Task: estimate the r2SCAN result for orthorhombic Al$_{5}$Ru$_{6}$Nb in Immm.
Answer: average Bader charge of Nb 1.37 e, average Bader charge of Ru -1.89 e and average Bader charge of Al 2.00 e

Q: What does PET-MAD-S 1.6+D3(BJ) (machine-learned potential) give for tetragonal BaCs$_{2}$H$_{4}$ in I4/mmm?
A: The lowest Γ-point phonon frequency excluding acoustic modes (imaginary reported as negative) is -176.4 cm⁻¹.

Q: What does r2SCAN give for orthorhombic Ga$_{3}$ZnZr$_{4}$ in Pmm2?
A: The volume-normalized absorption cross section of a small nanosphere in water (400–700 nm) is 17 μm²/μm³ and the volume-normalized absorption cross section of a small nanosphere in water (700–1350 nm) is 7.6 μm²/μm³.

Task: estimate the r²SCAN+rVV10 result for simple cubic Bi.
Answer: volume-normalized absorption cross section of a small nanosphere in water (400–700 nm) 1.1 μm²/μm³ and volume-normalized absorption cross section of a small nanosphere in water (700–1350 nm) 0.18 μm²/μm³

Q: What does r2SCAN give for the (11-20) surface of PdPtBi2 in P-3m1?
A: The work function Φ is 4.38 eV.

Q: What does r2SCAN give for tetragonal Al$_{4}$InRhSc in P4/mmm?
A: The electric field gradient V$_{zz}$ at In is 5.65 ×10²¹ V/m², the asymmetry parameter η of the In EFG tensor is 0.00, the magnitude of the In quadrupole coupling constant is 106 MHz, the highest NQR transition frequency for In is 17.6 MHz, the electric field gradient V$_{zz}$ at Al is 4.18 ×10²¹ V/m² and the asymmetry parameter η of the Al EFG tensor is 0.59.

Q: What does r²SCAN + SOC give for orthorhombic PtFe$_{5}$Ti$_{6}$ in Cmmm?
A: The total spin magnetisation (μ₀M_spin) is 0.18 T.

Task: estimate the r2SCAN result for tetragonal Al$_{2}$BeS$_{4}$ in I-42m (for T = 300 K).
Answer: 50% thermal conductivity accumulation frequency 80 cm⁻¹ and 90% thermal conductivity accumulation frequency 173 cm⁻¹